{"compound": "Ca2FeWO6", "space_group": "P-1", "method": "r2SCAN+U", "field gradient Vzz (W) [×10²¹ V/m²]": 7.61, "field gradient's asymmetry (W)": 0.86}
{"compound": "BaGdAgSe2S", "space_group": "Cmcm", "method": "r2SCAN+rVV10", "field gradient Vzz (Gd) [×10²¹ V/m²]": 4.62, "field gradient's asymmetry (Gd)": 0.42, "quadrupole coupling size (Gd) [MHz]": 142, "highest NQR line (Gd) [MHz]": 73.0, "field gradient Vzz (Se) [×10²¹ V/m²]": 10.3, "field gradient's asymmetry (Se)": 0.09}
{"compound": "BaMg2Si2", "space_group": "P21/m", "method": "r2SCAN meta-GGA", "field gradient Vzz (Ba) [×10²¹ V/m²]": 6.59, "field gradient's asymmetry (Ba)": 0.03, "quadrupole coupling size (Ba) [MHz]": 37.6, "highest NQR line (Ba) [MHz]": 18.8}
{"compound": "SrAgZn2Al", "space_group": "Imm2", "method": "r2SCAN meta-GGA", "field gradient Vzz (Al) [×10²¹ V/m²]": -1.04, "field gradient's asymmetry (Al)": 0.61, "quadrupole coupling size (Al) [MHz]": 3.69, "highest NQR line (Al) [MHz]": 1.04}